At the r2SCAN level, monoclinic As3Be2Ge2P (space group C2, no. 5) shows a bulk modulus B of 80 GPa.
According to r2SCAN with HSE06 band edges, the point defect La_Ca in rhombohedral calcium scandium titanium oxide (CaSc2TiO6) (space group R3, no. 146) (Δμ at the growth limit of lowest defect ΔH_f) (remark: further charges may be stable) has a formation energy E_f of the defect with charge +1 for a Fermi level at the top of the valence band of -3.23 eV and a formation energy E_f of the defect with charge 0 for a Fermi level at the top of the valence band of 0.95 eV.
At the r2SCAN+rVV10 level, amorphous tin indium gallium oxide (In/(Sn+In+Ga) = 0.4, Ga/(Sn+In+Ga) = 0.13) (remark: a learned potential made the glass; this method failed its lab check; its conductivities tend to be low) shows a thermal conductivity at 300 K from Allen-Feldman theory of 0.815 W/mK and a thermal diffusivity D at T = 300 K of 0.328 mm²/s.
According to r2SCAN+rVV10 with HSE06 band edges, the point defect V_Se in monoclinic Ag2Al2Se3Te (space group C2, no. 5) (Wyckoff site 4c, atomic coordinates 0.25, 0.27, 0.71) has a full width at half maximum of the emission band at 300 K for hole capture at charge -1 of 0.27 eV.